| formula | symmetry | method | result | experimental value |
|---|---|---|---|---|
| monoclinic ScMgCa2Se4 | P2/m, #10 | DFT-r2SCAN | E_hull 59 meV per atom; cohesive energy (E_coh) 4.43 eV per atom; electronic density of states at the Fermi level N(EF) 0.34 per eV per atom; bare Sommerfeld coefficient 6.40 mJ/(mol K²); volumetric mass density 4.20 g/cm3 | - |
| monoclinic Ag5Br6 | C2/m, #12 | r2SCAN+rVV10 | E_hull 0.0 meV per atom; cohesive energy (E_coh) 2.67 eV per atom; electronic density of states at the Fermi level N(EF) 0.37 per eV per atom; bare Sommerfeld coefficient 9.6 mJ/(mol K²); volumetric mass density 6.26 g/cm3 | - |
| 6H-cadmium(II) iodide (CdI2) | P-3m1, #164 | r2SCAN+rVV10 | 50 K vibrational entropy 38.1 J/(mol K); 100 K vibrational entropy 78.6 J/(mol K); 200 K vibrational entropy 127.2 J/(mol K); 298 K vibrational entropy 156.3 J/(mol K); 600 K vibrational entropy 208.2 J/(mol K); 1000 K vibrational entropy 246.3 J/(mol K) | CdI2 (CdI2 type, P-3m1): standard entropy = 38.5 cal/(mol K) (298 K) |
| orthorhombic In4PtRhY2 | Amm2, #38 | DFT-r2SCAN | E_hull 17 meV per atom; cohesive energy (E_coh) 4.43 eV per atom; electronic density of states at the Fermi level N(EF) 0.52 per eV per atom; bare Sommerfeld coefficient 9.84 mJ/(mol K²); volumetric mass density 8.88 g/cm3; ΔHf (incl. SOC) -0.805 eV per atom | - |
| Mg3CdO4 | Pmmm | DFT-PBEsol | frequency of the lowest Γ-point optical mode (negative values denote imaginary frequencies) 115.2 cm⁻¹; directionally averaged linear coefficient of thermal expansion (CTE) at 300 K 12.15 ppm/°C; Grüneisen parameter at 300 K 1.770; constant-pressure heat capacity at 300 K 163.68 J/(mol K); entropy (298.15 K) 149.60 J/(mol K) | - |
| ScCo2 | Fd-3m | PBEsol+DMFT | electronic specific heat coefficient Cel/T 9.939 mJ/(mol K²) | Sommerfeld coefficient = 18.39 mJ/(mol K²) (zero field, at 0 K, low-temperature heat capacity) |
| orthorhombic Co6VTi5 | Immm, #71 | DFT-r2SCAN | E_hull 0.0 meV per atom; cohesive energy (E_coh) 5.07 eV per atom; electronic density of states at the Fermi level N(EF) 0.50 per eV per atom; bare Sommerfeld coefficient 14.3 mJ/(mol K²); volumetric mass density 6.79 g/cm3 | - |
| CuAu-I-type Ga2AsSb | - | PET-OMAD-S (machine-learned potential) | entropy (298.15 K) 144.96 J/(mol K) | - |